DFT results

With r2SCAN meta-GGA, we obtain for Ti3RuCN in Imm2 a cell volume V (Z = 2) of 150.2 Å³ and a volume per atom of 12.52 Å³.

With rVV10, we obtain for Pb₂Si₄CGe₅ in No. 156 a cell volume V (12 atoms) of 273.3 Å³.

With r2SCAN meta-GGA, we obtain for TiNiAg in No. 107 a unit cell volume of 86.94 Å³, a number of formula units Z of 2 and a volume per atom of 14.49 Å³.

Calculations on Bi₂Mn₂Se₅ in No. 164 with r2SCAN meta-GGA yield a unit cell volume of 254.9 Å³ and a number of atoms in the cell of 9.

Calculations on YInAl2 in P4/mmm with DFT (PBEsol) yield a unit cell volume (4 atoms) of 81.65 Å³.

With vdW-DF-C09, we obtain for Hg5ZnSe2Te4 in P3m1 a conventional cell volume (12 atoms) of 371.8 Å³.

With DFT (PBEsol), we obtain for HfTiZr₈In₂ in No. 12 a volume of the conventional unit cell of 512.8 Å³, a number of formula units Z of 2 and a volume per atom of 21.37 Å³.

With rev-vdW-DF2, we obtain for Zr₅SSe₈Te in No. 156 a unit cell volume of 379.4 Å³ and a number of formula units Z of 1.

Calculations on LaPb₂TaO₆ in No. 25 with PET-OMat-S (machine-learned potential) yield a volume of the conventional unit cell of 181.3 Å³ and a number of atoms in the cell of 10.

Calculations on Al₂PCl in No. 31 with PBE+D3(BJ) yield a unit cell volume (Z = 2) of 194.1 Å³.

With r²SCAN+rVV10, we obtain for ordered InSe₀.₇₅S₀.₂₅ in No. 221 a unit-cell volume of 193.4 Å³, a number of atoms in the cell of 8 and a volume per atom of 24.18 Å³.

Calculations on ThSbSe in P4/nmm with r2SCAN meta-GGA yield a unit-cell volume of 161.7 Å³ and a number of formula units Z of 2.